DFT results

lanthanum antimonide (LaSb) (F-43m) / r2SCAN / unit cell volume 385.1 Å³ / number of atoms in the cell 8 / volume per atom 48.13 Å³